{"compound": "NaCl-type DySb(111) surface", "system": "a half-occupied layer of Dy termination above Sb", "method": "r2SCAN+rVV10", "work function Φ [eV]": 2.36}
{"compound": "PtRa2(0001) surface", "space_group": "P-3m1, No. 164", "method": "r2SCAN+rVV10", "work function Φ [eV]": 2.50}
{"compound": "PdBa2O2F2(103) surface", "space_group": "I4/mmm, No. 139", "system": "F termination above Ba", "method": "r²SCAN", "work function Φ [eV]": 3.66}
{"compound": "ZrTa5Ru6", "space_group": "P2/m", "system": "(001) surface, 20.4 Å film", "method": "HSE", "work function Φ [eV]": 4.80}
{"compound": "Ca6NbO8", "space_group": "Fm-3m", "system": "(100) surface, ending in O over Ca4O2", "method": "r²SCAN", "work function Φ [eV]": 2.06}
{"compound": "Cu2Zr2Si3(114) surface", "space_group": "P4/nmm, No. 129", "method": "r²SCAN", "work function Φ [eV]": 4.23}
{"compound": "Pt8Mn(301) surface", "space_group": "I4/mmm, No. 139", "method": "r²SCAN", "work function Φ [eV]": 5.48}
{"compound": "RhEuSr3O6(02-21) surface", "space_group": "R-3c, No. 167", "system": "O (out of SrEuO2) termination above O, Sr2Rh, O, O and SrEuO2", "method": "r²SCAN", "work function Φ [eV]": 3.34}
{"compound": "Nb2MgN3(11-22) surface", "space_group": "P6_3/mcm, No. 193", "method": "r²SCAN", "work function Φ [eV]": 3.89}
{"compound": "In8RhLa2(001) surface", "space_group": "P4/mmm, No. 123", "system": "2 In termination above LaIn", "method": "r²SCAN", "work function Φ [eV]": 4.19}
{"compound": "GaPd2Mn(100) surface", "space_group": "I4/mmm, No. 139", "system": "7.9 Å slab", "method": "HSE", "work function Φ [eV]": 4.27}
{"compound": "Mn2Cr2Mo(112) surface", "space_group": "I4/mmm, No. 139", "method": "r2SCAN+rVV10", "work function Φ [eV]": 4.33}
{"compound": "Pd5B(110) surface", "space_group": "C2/m, No. 12", "method": "r²SCAN", "work function Φ [eV]": 4.58}
{"compound": "Co24Fe5(110) surface", "space_group": "I-43m, No. 217", "method": "r²SCAN", "work function Φ [eV]": 4.60}
{"compound": "Ga2Cu4Au5(100) surface", "space_group": "C2/m, No. 12", "system": "4.3 Å slab", "method": "r²SCAN", "work function Φ [eV]": 4.71}
{"compound": "HfIrIn", "space_group": "P-62m", "system": "(10-10) surface, 22.1 Å film", "method": "r²SCAN", "work function Φ [eV]": 4.24}